Calculated properties

* Ca3IrIn3Sn2 [P-62m]: r²SCAN mean Bader basin volume (Ca) 14.7 Å³, mean Bader basin volume (Ir) 29.8 Å³, mean Bader basin volume (In) 25.1 Å³, mean Bader basin volume (Sn) 38.1 Å³
* WCo2Rh [Amm2]: r²SCAN mean Bader basin volume (W) 13.6 Å³, mean Bader basin volume (Co) 11.0 Å³, mean Bader basin volume (Rh) 14.6 Å³